Within DFT-LDA, the Pd-Sn compound PdSn3 (Cmce, no. 64) (+1% biaxial strain in the (001) plane, other dimensions held) is found to have a D(E) averaged from about 0.4 eV below to about 0.4 eV above EF of 0.390 states/eV per atom.